According to rVV10, TiVHf2S8 [P-3m1] (remark: another spin order may be lower) has a total spin moment per formula unit of 1.01 μB.
According to r²SCAN+rVV10, galena (PbS) has a total spin moment per formula unit of 0.00 μB.